{"formula": "LiYCoF6", "sg": "P4_2nm, #102", "xc": "r2SCAN+U", "nearest-neighbour bond length d(Co–F) [Å]": 2.03, "nearest-neighbour bond length d(Li–F) [Å]": 2.04, "nearest-neighbour bond length d(Y–F) [Å]": 2.17}
{"formula": "Nb4Sn2CN", "sg": "P-3m1, #164", "xc": "DFT-r2SCAN", "nearest-neighbour bond length d(Nb–N) [Å]": 2.18, "nearest-neighbour bond length d(Nb–C) [Å]": 2.20, "nearest-neighbour bond length d(Nb–Sn) [Å]": 2.97}
{"formula": "SrNi2Ir", "sg": "Pmmn, #59", "xc": "DFT-r2SCAN", "nearest-neighbour bond length d(Ni–Ir) [Å]": 2.38, "nearest-neighbour bond length d(Sr–Ni) [Å]": 2.93}
{"formula": "C14H10FNO2", "sg": "P21", "xc": "r2SCAN+rVV10", "nearest-neighbour bond length d(C–H) [Å]": 1.08, "nearest-neighbour bond length d(C–O) [Å]": 1.23, "nearest-neighbour bond length d(C–F) [Å]": 1.35, "shortest C–C distance [Å]": 1.37, "nearest-neighbour bond length d(C–N) [Å]": 1.38, "nearest-neighbour bond length d(O–N) [Å]": 1.38}
{"formula": "Ti2NiAl", "sg": "I4/mmm", "xc": "DFT-r2SCAN", "nearest-neighbour bond length d(Ni–Al) [Å]": 2.51, "nearest-neighbour bond length d(Ti–Ni) [Å]": 2.56, "shortest Ti–Ti distance [Å]": 2.80}
{"formula": "DyCoSn2", "sg": "P-1, #2", "xc": "DFT-r2SCAN", "nearest-neighbour bond length d(Co–Sn) [Å]": 2.47, "nearest-neighbour bond length d(Dy–Sn) [Å]": 3.12}
{"formula": "Zr5AgGe3", "sg": "P6_3/mcm, #193", "xc": "DFT-r2SCAN", "nearest-neighbour bond length d(Zr–Ge) [Å]": 2.79, "nearest-neighbour bond length d(Zr–Ag) [Å]": 2.85, "shortest Zr–Zr distance [Å]": 2.86}
{"formula": "Rb3LaAc2O6", "sg": "C2/m, #12", "xc": "DFT-r2SCAN", "nearest-neighbour bond length d(La–O) [Å]": 2.48, "nearest-neighbour bond length d(Ac–O) [Å]": 2.55, "nearest-neighbour bond length d(Rb–O) [Å]": 2.99}
{"formula": "Tb3Mn2C6", "sg": "P6_3/m, #176", "xc": "DFT-r2SCAN", "shortest C–C distance [Å]": 1.36, "nearest-neighbour bond length d(Mn–C) [Å]": 1.82, "nearest-neighbour bond length d(Tb–C) [Å]": 2.47}
{"formula": "MoFe4Al3", "sg": "P4/mmm, #123", "xc": "DFT-r2SCAN", "nearest-neighbour bond length d(Fe–Al) [Å]": 2.54, "nearest-neighbour bond length d(Mo–Fe) [Å]": 2.57}
{"formula": "Sc3MgZn8", "sg": "P3m1, #156", "xc": "DFT-r2SCAN", "shortest Zn–Zn distance [Å]": 2.53, "nearest-neighbour bond length d(Sc–Zn) [Å]": 2.98, "nearest-neighbour bond length d(Mg–Zn) [Å]": 3.04}
{"formula": "Sr2RuPdN", "sg": "P4/mmm, #123", "xc": "DFT-r2SCAN", "nearest-neighbour bond length d(Ru–N) [Å]": 1.88, "nearest-neighbour bond length d(Sr–N) [Å]": 2.67, "nearest-neighbour bond length d(Sr–Pd) [Å]": 3.27}
{"formula": "neodymium orthoantimonate (NdSbO4)", "sg": "P2_1/c, #14", "xc": "DFT-r2SCAN", "nearest-neighbour bond length d(Sb–O) [Å]": 1.94, "nearest-neighbour bond length d(Nd–O) [Å]": 2.32}
{"formula": "ScTaAl2", "sg": "P4/mmm, #123", "xc": "DFT-r2SCAN", "nearest-neighbour bond length d(Ta–Al) [Å]": 2.88, "shortest Sc–Sc distance [Å]": 2.89}
{"formula": "Sr2CeS4", "sg": "Pbam, #55", "xc": "r2SCAN+rVV10", "nearest-neighbour bond length d(Ce–S) [Å]": 2.66, "nearest-neighbour bond length d(Sr–S) [Å]": 2.97}
{"formula": "CeNbGe3", "sg": "P63/mmc", "xc": "DFT-r2SCAN", "shortest Ge–Ge distance [Å]": 2.52, "nearest-neighbour bond length d(Nb–Ge) [Å]": 2.65, "nearest-neighbour bond length d(Ce–Ge) [Å]": 3.19}
{"formula": "CoSn4Bi", "sg": "C2/c, #15", "xc": "DFT-r2SCAN", "nearest-neighbour bond length d(Co–Sn) [Å]": 2.64, "nearest-neighbour bond length d(Sn–Bi) [Å]": 3.19}
{"formula": "Ag2S3", "sg": "Fdd2", "xc": "r2SCAN+rVV10", "shortest S–S distance [Å]": 2.09, "nearest-neighbour bond length d(Ag–S) [Å]": 2.47}
{"formula": "NaInGa2Cl8", "sg": "P-3, #147", "xc": "r2SCAN+rVV10", "nearest-neighbour bond length d(Ga–Cl) [Å]": 2.18, "nearest-neighbour bond length d(Na–Cl) [Å]": 2.74, "nearest-neighbour bond length d(In–Cl) [Å]": 3.59}
{"formula": "AsTeSe2", "sg": "P1, #1", "xc": "r2SCAN+rVV10", "nearest-neighbour bond length d(As–Se) [Å]": 2.40, "nearest-neighbour bond length d(Te–Se) [Å]": 2.55}
{"formula": "Cs6NbF12", "sg": "R-3, #148", "xc": "DFT-r2SCAN", "nearest-neighbour bond length d(Nb–F) [Å]": 1.91, "nearest-neighbour bond length d(Cs–F) [Å]": 2.78}
{"formula": "YZn10Ga2", "sg": "Fmmm, #69", "xc": "DFT-r2SCAN", "shortest Zn–Zn distance [Å]": 2.51, "nearest-neighbour bond length d(Zn–Ga) [Å]": 2.59, "nearest-neighbour bond length d(Y–Zn) [Å]": 3.11}
{"formula": "Ti3Ta2NbC6", "sg": "C2/m, #12", "xc": "DFT-r2SCAN", "nearest-neighbour bond length d(Ti–C) [Å]": 2.18, "nearest-neighbour bond length d(Ta–C) [Å]": 2.21, "nearest-neighbour bond length d(Nb–C) [Å]": 2.22}
{"formula": "Tl5LaCl8", "sg": "I-4, #82", "xc": "r2SCAN+rVV10", "nearest-neighbour bond length d(La–Cl) [Å]": 2.90, "nearest-neighbour bond length d(Tl–Cl) [Å]": 3.08}
{"formula": "PuHfO3", "sg": "Pnma, #62", "xc": "DFT-r2SCAN", "nearest-neighbour bond length d(Hf–O) [Å]": 2.09, "nearest-neighbour bond length d(Pu–O) [Å]": 2.46}
{"formula": "Sc2CoSn6", "sg": "Cmmm, #65", "xc": "DFT-r2SCAN", "nearest-neighbour bond length d(Co–Sn) [Å]": 2.64, "shortest Sn–Sn distance [Å]": 2.92, "nearest-neighbour bond length d(Sc–Sn) [Å]": 3.06}
{"formula": "Rb2TlMoBr6", "sg": "Pmmn, #59", "xc": "r2SCAN+U+rVV10", "nearest-neighbour bond length d(Mo–Br) [Å]": 2.61, "nearest-neighbour bond length d(Tl–Br) [Å]": 3.13, "nearest-neighbour bond length d(Rb–Br) [Å]": 3.48}
{"formula": "SrTiRhP2", "sg": "I-4m2, #119", "xc": "DFT-r2SCAN", "nearest-neighbour bond length d(Rh–P) [Å]": 2.42, "nearest-neighbour bond length d(Ti–P) [Å]": 2.42, "nearest-neighbour bond length d(Sr–P) [Å]": 3.27}
{"formula": "Tl2AcPuS4", "sg": "P2/m", "xc": "r2SCAN+rVV10", "nearest-neighbour bond length d(Pu–S) [Å]": 2.83, "nearest-neighbour bond length d(Ac–S) [Å]": 2.96, "nearest-neighbour bond length d(Tl–S) [Å]": 3.21}
{"formula": "Li3InH6", "sg": "P2_1/c, #14", "xc": "DFT-r2SCAN", "nearest-neighbour bond length d(Li–H) [Å]": 1.87, "nearest-neighbour bond length d(In–H) [Å]": 1.92}
{"formula": "Sr2Pd3AuAs4", "sg": "P-4m2, #115", "xc": "DFT-r2SCAN", "nearest-neighbour bond length d(Pd–As) [Å]": 2.49, "nearest-neighbour bond length d(Au–As) [Å]": 2.65, "nearest-neighbour bond length d(Sr–As) [Å]": 3.37}
{"formula": "SrGeRuO6", "sg": "P-31c", "xc": "DFT-r2SCAN", "nearest-neighbour bond length d(Ge–O) [Å]": 1.89, "nearest-neighbour bond length d(Ru–O) [Å]": 1.91, "nearest-neighbour bond length d(Sr–O) [Å]": 2.54}